First-principles data

Q: What does HSE06+D3 give for AgPCO [P21/m, #11]?
A: The cell volume is 167.1 Å³ and the number of formula units Z is 2.

Q: What does r²SCAN give for Nb2Cr4Al3C3 [C2/c, #15]?
A: The cell volume is 576.5 Å³ and the number of formula units Z is 4.

Task: estimate the r²SCAN result for Ti2Rh9Pd [P4/mmm, #123].
Answer: cell volume (Z = 1) 167.6 Å³

Q: What does r²SCAN give for WGeAs [C2/m, #12]?
A: The cell volume is 202.4 Å³, the number of formula units Z is 4 and the volume per atom is 16.87 Å³.